Simulation summary

optB86b-vdW predicts that MnP-type NiSi (space group Pnma) has an electronic DOS in a window of about ±0.2 eV centered on the Fermi energy of 0.257 states/eV per atom.
WC predicts that AgCuRu (space group P3m1) (using the AgCuAl cell parameters) has an electronic DOS in a window of about ±0.2 eV centered on the Fermi energy of 1.047 states/eV per atom and a Fermi-surface average of v_F of 3.669 10⁵ m/s.
PBE gives TaPtTe4 (space group P2/m) an electronic DOS in a window of about ±0.2 eV centered on the Fermi energy of 0.605 states/eV per atom.
PBEsol predicts that gamma AlTi (at p = 4 GPa) has an electronic DOS in a window of about ±0.2 eV centered on the Fermi energy of 0.900 states/eV per atom, a Fermi-surface average of v_F of 3.711 10⁵ m/s, a G_Hill of 74.95 GPa, a Young's modulus (Voigt–Reuss–Hill average) of 189.9 GPa, an elastic stiffness coefficient c11 of 225.2 GPa and an elastic stiffness coefficient c12 of 76.95 GPa. When AlTi (γ, P4/mmm) at ambient pressure is measured, the shear modulus is 70.1 GPa and the Young's modulus is 185 GPa (298 K).
r2SCAN gives NNbTa (space group P3m1) an electronic DOS in a window of about ±0.2 eV centered on the Fermi energy of 0.406 states/eV per atom, a Fermi-surface average of v_F of 6.274 10⁵ m/s, a G_Hill of 116.0 GPa, a Young's modulus (Voigt–Reuss–Hill average) of 304.4 GPa, an elastic stiffness coefficient c11 of 436.1 GPa and an elastic stiffness coefficient c12 of 130.2 GPa.
PBEsol predicts that Cu₃Pt₂ (space group P3̄m1) (remark: doubtful) has an electronic DOS in a window of about ±0.2 eV centered on the Fermi energy of 0.713 states/eV per atom.
LDA gives a freestanding sheet of CoI₂ an electronic DOS in a window of about ±0.2 eV centered on the Fermi energy of 0.909 states/eV per atom, a near-E_F spin polarization of 92.74 % and a highest spin moment of any atom of 0.838 Bohr magnetons.
RPBE predicts that AlNb (space group I4₁/amd) has an electronic DOS in a window of about ±0.2 eV centered on the Fermi energy of 0.585 states/eV per atom and a Fermi-surface average of v_F of 4.243 10⁵ m/s.
LDA gives hexagonal NiSb (uniaxial strain ε = +3% along [0001]) an electronic DOS in a window of about ±0.2 eV centered on the Fermi energy of 0.443 states/eV per atom, a Fermi-surface average of v_F of 6.770 10⁵ m/s, a strain-induced change in total energy of 6.428 meV/atom and a uniaxial normal stress (compression negative) of 4.437 GPa.
optB88-vdW gives the (110) surface plane of Al₂CoRh (space group P4/mmm) (film thickness 10.4 Å) an electronic DOS in a window of about ±0.2 eV centered on the Fermi energy of 0.532 states/eV per atom, a near-E_F spin polarization of -3.74 % and a highest spin moment of any atom of 0.150 Bohr magnetons.
PBE predicts that hcp Sc (space group P63/mmc) (-4.5% uniaxial strain along [0001]) has an electronic DOS in a window of about ±0.2 eV centered on the Fermi energy of 1.732 states/eV per atom, a Fermi-surface average of v_F of 2.758 10⁵ m/s, a directionally averaged bare plasma frequency of 4.230 eV, a Drude plasma frequency for light polarized in the basal plane of 3.447 eV, an ω_p ∥ c of 5.470 eV and a direction-averaged ρλ of 8.479 10⁻¹⁶ Ω m².
PBE predicts that CaC2-type C₂La has an electronic DOS in a window of about ±0.2 eV centered on the Fermi energy of 0.306 states/eV per atom, a Fermi-surface average of v_F of 8.256 10⁵ m/s, a G_Hill of 33.07 GPa, a Young's modulus (Voigt–Reuss–Hill average) of 88.94 GPa, an elastic stiffness coefficient c11 of 134.6 GPa and an elastic stiffness coefficient c12 of 79.28 GPa.
PBEsol predicts that diamond cubic Sn ((001) in-plane biaxial strain of -3%, no out-of-plane cell relaxation) has an electronic DOS in a window of about ±0.2 eV centered on the Fermi energy of 0.046 states/eV per atom, a strain-induced change in total energy of 21.91 meV/atom and a ⟨σ_∥⟩ (tension positive) of -3.171 GPa.
PBEsol predicts that the (001) surface plane of Ni₃Sb₂Sn₂ (space group C2/m) (film thickness 15.3 Å) has an electronic DOS in a window of about ±0.2 eV centered on the Fermi energy of 0.509 states/eV per atom.
PW91 gives NbRu₂Ti (space group P4/mmm) an electronic DOS in a window of about ±0.2 eV centered on the Fermi energy of 0.794 states/eV per atom and a Fermi-surface average of v_F of 3.114 10⁵ m/s.
PBE predicts that IrAg (space group P-6m2) has an electronic DOS in a window of about ±0.2 eV centered on the Fermi energy of 1.142 states/eV per atom and a Fermi-surface average of v_F of 3.271 10⁵ m/s.